DFT results

GeO6Si2 (space group Pbcn)
functional: r2SCAN+rVV10, averaged at 300 K
⟨mh*⟩: 1.57 m₀